Calculated properties

Task: estimate the r2SCAN+SOC result for orthorhombic SrMg2CrN4 (#31).
Answer: undoped a-axis Seebeck coefficient at 900 K 198 μV K⁻¹, b-axis Seebeck coefficient αb (undoped, T = 900 K) 446 μV K⁻¹ and intrinsic Seebeck coefficient along the c axis at 900 K 45 μV K⁻¹

Q: What does DD-r2SCANH with spin-orbit coupling give for γ-Sn3N4 (structure relaxed at the r²SCAN level)?
A: The calculated smallest valence-to-conduction band separation at the same k-point is 1.82 eV.
Experimentally, it has a band gap of 1.55 eV (γ, spinel).

Q: What does r²SCAN give for monoclinic Ca3Ni4Al7 (#12)?
A: The number of electrons in occupied 3d states per Ni atom is 9.0, the centroid of the occupied Ni 3d PDOS (EF = 0) is -1.89 eV, the number of electrons in occupied 3p states per Al atom is 2.5 and the centroid of the occupied Al 3p PDOS (EF = 0) is -3.00 eV.

Task: estimate the r2SCAN+SOC result for tetragonal MgHgSn2As4 (#82) (remark: The undoped crystal's own electrons and holes change the coefficient by 10 μV/K or more up to 10¹⁸ per cm³ at 300 K, up to 10¹⁹ at 600 K and up to 10²⁰ at 900 K, and the second set's often at heavier doping and lower temperature too. Those values, of which some even have their sign reversed, hang on the gap, and on giving electrons and holes the same relaxation time. r2SCAN usually makes a gap too narrow. HSE06 gives these bands a gap of 0.41 eV).
Answer: undoped a-axis Seebeck coefficient at 300 K -150 μV K⁻¹, undoped a-axis Seebeck coefficient at 600 K -99 μV K⁻¹, undoped a-axis Seebeck coefficient at 900 K -81 μV K⁻¹, intrinsic Seebeck coefficient along the c axis at 300 K -145 μV K⁻¹, intrinsic Seebeck coefficient along the c axis at 600 K -91 μV K⁻¹ and intrinsic Seebeck coefficient along the c axis at 900 K -69 μV K⁻¹

Task: estimate the r²SCAN result for Ag diffusing interstitially in diamond-cubic C (+1 charge state).
Answer: ΔEm for three-dimensional migration 4.23 eV

Task: estimate the r²SCAN result for rhombohedral Ta2V3Mo (#166).
Answer: incompressibility 223 GPa

Q: What does r²SCAN give for orthorhombic ZrRhGa2 (#63)?
A: The enthalpy of formation is -0.79 eV per atom.

Q: What does DFT-LDA give for a nanosheet of MoReS4?
A: The IP is 4.90 eV.

Q: What does r2SCAN+U give for Ag2NiInF8 (P2/m)?
A: The mean vibrational frequency is 226 1/cm, the ΘD from the first moment of the phonon DOS is 433 K, the largest gap in the phonon spectrum is 17 1/cm, the energy of zero-point lattice vibrations is 42.0 meV atom⁻¹ and the constant-volume specific heat capacity at 298 K is 0.490 kJ/(kg K).

Task: estimate the r²SCAN result for melt-quenched amorphous Hf–La–O–N (29.9 at.% Hf, 4.9 at.% La, 61.3 at.% O and 3.9 at.% N) (remark: a learned potential made the glass).
Answer: dielectric constant κ (static) 21.054

Task: estimate the HSE result for H on O's site in amorphous La2O3 (remark: this method failed its lab check; a learned potential made the glass).
Answer: site-to-site standard deviation of the ε(+1/0) transition level relative to the valence band maximum 0.23 eV

Q: What does r²SCAN give for tetragonal LaRh2GaAs (#129)?
A: The incompressibility is 138 GPa.